Computed values

r2SCAN meta-GGA gives BaY2O4 [Pnma] a negative of the reaction energy with ice of 0.82 eV per molecule and a first-step gravimetric water uptake from ice, relative to the starting solid of 4.8 %. HSE06 hybrid DFT predicts that SrCa5O6 [C2/m] (remark: the crystal is unstable) has a negative of the reaction energy with ice of 0.92 eV per molecule.